Simulation summary

* AuPdHf (space group C2/m, no. 12): r²SCAN N(E_F) 0.31 per eV per atom
* SnAu₆Mg (space group P4/mmm, no. 123): r²SCAN enthalpy of formation -0.2 eV atom⁻¹
* HfGe₂O₆ (space group C2/c, no. 15): r²SCAN gravimetric heat capacity at constant volume (298 K) 0.385 J g⁻¹ K⁻¹
* Ca2Cu5Ga5 (space group Pmmm): r²SCAN reflectivity (450 nm) 59 %, reflectivity (550 nm) 59 %, reflectivity (633 nm) 59 %, reflectivity (650 nm) 60 %
* HfAu4Zn (space group F-43m), on the lattice of HfCu4Zn: OFR2 density of states within about 0.2 eV of the Fermi energy 0.206 states/eV per atom
* AgAsO₂ (space group C2, no. 5), at 300 K: r²SCAN lattice thermal conductivity (k_L) 1.3 W/(m·K), isotopically pure lattice thermal conductivity 1.3 W/(m·K), κ_lat (grain size 100 nm) 1.1 W/(m·K), lattice thermal diffusivity α_L 0.64 mm²/s, isochoric heat capacity per unit volume 2.02 MJ/(m³ K), C_v-weighted anharmonic phonon linewidth as % of frequency 7.1
* Zn₃PdZr₃ (space group Imm2, no. 44): r²SCAN elastic constant C11 140 GPa, elastic constant C12 86.9 GPa, elastic constant C13 79.2 GPa, elastic constant C22 182 GPa, elastic constant C23 99.4 GPa, elastic constant C33 201 GPa
* Cu₈Mn (space group I4/mmm, no. 139): r²SCAN shear modulus μ 54.9 GPa, E-modulus 147 GPa, ν 0.34, mass density 8.78 g/cm³, bulk modulus under hydrostatic loading 151 GPa, universal elastic anisotropy index 1.9
* GaZn₂Sc₃ (space group P-3m1, no. 164), -0.8% biaxial strain in the (0001) plane: HSE atomic volume 19 Å3/atom
* WAu₂S₄ (space group I-42m, no. 121): optB88-vdW enthalpy of formation -0.3 eV atom⁻¹
* MnCrN2 (space group I-42d): r²SCAN σ_abs/V for a small spherical nanoparticle in water at λ = 400–700 nm 15 μm²/μm³, σ_abs/V for a small spherical nanoparticle in water at λ = 700–1350 nm 4.7 μm²/μm³
* CoFeMnTi (space group F-43m, no. 216): r²SCAN maximum atomic magnetic moment μ_max 3.07 μB, net magnetization 1.17 T, abs((N_↑ − N_↓)/(N_↑ + N_↓)) at E_F 11 %, energy advantage of parallel spin alignment over the best alternative arrangement 58 meV per magnetic atom
* Zn₂Co₃V (space group P4/mmm, no. 123): MS2 density of states within about 0.2 eV of the Fermi energy 0.559 states/eV per atom
* PuSrLi₂Br₈ (space group P-1, no. 2): r²SCAN+rVV10 enthalpy of formation -1.8 eV atom⁻¹
* K2LiAlH6 (space group Fm-3m), +0.8% biaxial strain in the (001) plane: r²SCAN mass density 1.654 g/cm³, mean distance to the closest neighbouring atom 2.004 angstrom, shortest bond length from Li to its first coordination sphere 2.088 angstrom, d_max from Li to its first coordination shell 2.141 angstrom, strain along the (001) plane normal -0.655 % [experiment: unstrained K2LiAlH6 (R-3m): density = 1.571 g/cm³]
* Mn₂Sr₂O₅ (space group Pbam, no. 55): r²SCAN+U V_zz(Sr) 3.46 ×10²¹ V/m², (V_xx − V_yy)/V_zz at the Sr site 0.56, magnitude of C_Q(Sr) 25.5 MHz, highest nuclear quadrupole resonance frequency of strontium 4.14 MHz, V_zz(Mn) 1.67 ×10²¹ V/m², (V_xx − V_yy)/V_zz at the Mn site 0.21
* amorphous 35.1Ta₂O₅·35.1GeO₂·29.7TiO₂: r²SCAN+rVV10 (remark: a learned potential made the glass; this method failed its lab check; its conductivities tend to be low) 600 K thermal conductivity by the Allen-Feldman (AF) method 0.829 W/(m·K)
* ZnBa₂SbTe₅ (space group Cmc2₁, no. 36): r²SCAN+rVV10 average QTAIM charge of Ba 1.40 e, average QTAIM charge of Zn 0.52 e, average QTAIM charge of Sb 0.54 e, average QTAIM charge of Te -0.77 e
* Ir₃Ba₂O₈ (space group C2/m, no. 12): r²SCAN shifted to the HSE06 gap 589 nm refractive index along an indicatrix axis inclined at 14° to b 2.16, refractive index at 589 nm in a direction 13° from the a axis 2.06, n (λ = 589 nm, E at 16° to c) 2.74
* LaPN₂ (space group C2/c, no. 15): HSE calculated smallest direct band-gap energy E_g,dir 2.58 eV, calculated fundamental gap including spin–orbit effects 1.82 eV
* Pb2MgSnS4 (space group P2/m): GGA-PBEsol bulk modulus K 63 GPa
* V₂BeBi₂O₉ (space group Cmc2₁, no. 36): r²SCAN+rVV10 enthalpy of formation -2.1 eV atom⁻¹
* CoV₁₂Ge₃ (space group Pmmm, no. 47): r²SCAN enthalpy of formation -0.3 eV atom⁻¹
* Au₃NiY₄ (space group Pmm2, no. 25): r²SCAN occupation n_4d per Y atom 2.1, normalized first moment of the occupied Y 4d projected density of states about E_F -2.25 eV, occupation n_3d per Ni atom 8.9, normalized first moment of the occupied Ni 3d projected density of states about E_F -1.67 eV, occupation n_5d per Au atom 9.5, normalized first moment of the occupied Au 5d projected density of states about E_F -5.28 eV
* ThCuRbSe₃ (space group Cmcm, no. 63): HSE calculated smallest direct band-gap energy E_g,dir 2.60 eV, calculated fundamental gap including spin–orbit effects 2.48 eV, calculated minimum direct band gap with spin-orbit coupling 2.57 eV
* UBa₂LiTe₅ (space group Cmc2₁, no. 36): r²SCAN+rVV10 shifted to the HSE06 gap calculated absorption threshold measured from the band-gap energy 0.18 eV, energy at which direct absorption first reaches 10 per micrometre 1.29 eV, α_dir(589 nm) 19 per μm, ideal PCE at 0.5 μm absorber thickness (direct transitions only) 11.0 %
* ordered GaSb₀.₅P₀.₅ (space group I-42d, no. 122): AMSET without the carriers' screening of phonons (r²SCAN's bands fitted to HSE06's, with spin-orbit coupling) AMSET-calculated hole mobility μ_h at 600 K 149 cm2/V·s, peak thermoelectric power factor (PF) for holes calculated with AMSET at 600 K 39.8 μW/(cm K²), p-type Seebeck coefficient S (10¹⁹ cm⁻³, 600 K, AMSET) 350 μV/K, p-type zT_max at 600 K for an assumed κ_lat 1.04, AMSET-calculated p-type mobility at 600 K along the axis with the second-highest mobility 140 cm2/V·s, polar optical phonon scattering rate of holes in the pure crystal at 600 K 22.8 per ps
* Ta₃Y₇O₁₈ (space group P-1, no. 2): r²SCAN elastic constant C24 -7.5 GPa, elastic constant C25 -6.2 GPa, elastic constant C26 15.4 GPa, elastic constant C34 -8.6 GPa, elastic constant C35 -4.1 GPa, elastic constant C36 -18.2 GPa
* chalcopyrite ZnSiP₂, at 300 K: r²SCAN lattice thermal conductivity (k_L) 28 W/(m·K), isotopically pure lattice thermal conductivity 29 W/(m·K), κ_lat (grain size 100 nm) 7.3 W/(m·K), lattice thermal diffusivity α_L 15 mm²/s, isochoric heat capacity per unit volume 1.83 MJ/(m³ K), C_v-weighted anharmonic phonon linewidth as % of frequency 0.62
* SnAg₂Ca (space group P4/mmm, no. 123): HSE lowest zone-center optical phonon frequency (negative if imaginary) 47.63 cm^-1
* SnHgS2 (space group P-3m1), Pb substituting for Sn, 1 in 9: r²SCAN lattice constant a 3.676 angstrom, lattice constant c 9.145 angstrom, average nearest-neighbor distance at the 6-coordinate dopant site 2.683 angstrom, relative change in volume per atom 0.157 %
* CuAgAl2 (space group P4/mmm): r²SCAN mean atoms-in-molecules (AIM) basin volume for Cu 17.4 Å³, mean atoms-in-molecules (AIM) basin volume for Ag 19.3 Å³, mean atoms-in-molecules (AIM) basin volume for Al 11.2 Å³